Computed values

When LaSnGe (Cmcm, no. 63) is calculated with r2SCAN, the NN Ge–Ge separation is 2.56 angstrom, the NN Sn–Sn separation is 3.02 angstrom and the dNN(La–Ge) is 3.17 angstrom. We ran r2SCAN on K7Ta(SO4)6 (R-3, no. 148) and found that its dNN(S–O) is 1.46 angstrom, its dNN(Ta–O) is 1.97 angstrom and its dNN(K–O) is 2.67 angstrom. We ran r2SCAN on MnPt2Cu (P4/mmm, no. 123) and found that its dNN(Mn–Pt) is 2.68 angstrom and its dNN(Pt–Cu) is 2.68 angstrom. When wollastonite-type CaGeO3 is calculated with r2SCAN, the dNN(Ge–O) is 1.71 angstrom and the dNN(Ca–O) is 2.30 angstrom. We ran r2SCAN on Fe15ZnAl4 (P4/mmm, no. 123) and found that its dNN(Fe–Al) is 2.57 angstrom, its NN Fe–Fe separation is 2.57 angstrom and its dNN(Fe–Zn) is 2.57 angstrom. We ran r2SCAN+rVV10 on Pd2Te3 (R-3m, no. 166) and found that its dNN(Pd–Te) is 2.63 angstrom. We ran r2SCAN on ScZr2Ag (Cm, no. 8) and found that its dNN(Sc–Ag) is 2.84 angstrom and its dNN(Zr–Ag) is 2.95 angstrom. When ordered AuIn1.5Al0.5 (P-4m2, no. 115) is calculated with r2SCAN, the dNN(Au–Al) is 2.72 angstrom and the dNN(Au–In) is 2.72 angstrom. When ThNBr (P4/nmm) is calculated with r2SCAN+rVV10, the dNN(Th–N) is 2.35 angstrom and the dNN(Th–Br) is 3.32 angstrom. We ran r2SCAN on Ti2NbAl5 (I4/mmm) and found that its dNN(Ti–Al) is 2.75 angstrom and its dNN(Nb–Al) is 2.78 angstrom. We ran r2SCAN on MgNb2Ir3 (P4/mmm) and found that its dNN(Nb–Ir) is 2.71 angstrom and its dNN(Mg–Ir) is 2.74 angstrom. We ran r2SCAN on quadruple perovskite SrCu3Fe4O12 (Im-3) and found that its dNN(Cu–O) is 1.93 angstrom, its dNN(Fe–O) is 1.93 angstrom and its dNN(Sr–O) is 2.60 angstrom. We ran r2SCAN+rVV10 on TiP2H8Br6 (P-3m1, no. 164) and found that its dNN(P–H) is 1.40 angstrom and its dNN(Ti–Br) is 2.52 angstrom. When KMgIrH6 (P312) is calculated with r2SCAN, the dNN(Ir–H) is 1.66 angstrom, the dNN(Mg–H) is 2.04 angstrom and the dNN(K–H) is 2.55 angstrom. When ThAsS (P4/nmm) is calculated with r2SCAN, the NN As–As separation is 2.85 angstrom and the dNN(Th–S) is 2.94 angstrom. We ran r2SCAN+rVV10 on CsPu2Cl8 (P4/mmm) and found that its dNN(Pu–Cl) is 2.80 angstrom and its dNN(Cs–Cl) is 3.47 angstrom. When Rb2K2Hg2O (C2/m) is calculated with r2SCAN, the dNN(K–O) is 2.54 angstrom, the dNN(Rb–O) is 2.79 angstrom and the NN Hg–Hg separation is 2.96 angstrom. When Ba3GeS5 (Pnma, no. 62) is calculated with r2SCAN+rVV10, the dNN(Ge–S) is 2.18 angstrom and the dNN(Ba–S) is 3.04 angstrom. We ran r2SCAN+rVV10 on C14H11Cl2NO (P-1) and found that its dNN(H–N) is 1.01 angstrom, its dNN(C–H) is 1.08 angstrom, its dNN(C–O) is 1.23 angstrom, its dNN(C–N) is 1.36 angstrom, its NN C–C separation is 1.38 angstrom and its dNN(C–Cl) is 1.73 angstrom. When Ca2SnSe4 (Pnma) is calculated with r2SCAN+rVV10, the dNN(Sn–Se) is 2.50 angstrom and the dNN(Ca–Se) is 2.90 angstrom. When Ti(SO4)2 (R3, no. 146) is calculated with r2SCAN, the dNN(S–O) is 1.41 angstrom and the dNN(Ti–O) is 1.91 angstrom. We ran r2SCAN+U on BaSrMnWO6 (F-43m, no. 216) and found that its dNN(W–O) is 1.92 angstrom, its dNN(Mn–O) is 2.15 angstrom, its dNN(Ba–O) is 2.88 angstrom and its dNN(Sr–O) is 2.88 angstrom. We ran r2SCAN+U on Ti11O18 (P1, no. 1) and found that its dNN(Ti–O) is 1.80 angstrom. We ran r2SCAN on La3Bi13Ti12O48 (P1, no. 1) and found that its dNN(Ti–O) is 1.76 angstrom, its dNN(Bi–O) is 2.18 angstrom and its dNN(La–O) is 2.43 angstrom.